r2SCAN+rVV10 predicts that monoclinic MnGeCl4 (#12) has a largest on-site spin moment of 4.564 μ_B.
LDA gives trigonal IrRh5Ni3 (#157) (remark: doubtful: the smearing may have much effect on the result) a largest on-site spin moment of 0.000 μ_B.
r2SCAN predicts that EuAgTeF (P4/nmm) (on the lattice of EuAgSeF) has a largest on-site spin moment of 6.547 μ_B.
r2SCAN+rVV10 predicts that orthorhombic Ca2CoO3 (#71) has a largest on-site spin moment of 0.922 μ_B.
HSE06 predicts that tetragonal NaLaVO4 (#129) (remark: not the ground state) has a largest on-site spin moment of 0.769 μ_B.
PBEsol predicts that K3Ag3Os3ICl17 (P1) has a largest on-site spin moment of 1.130 μ_B.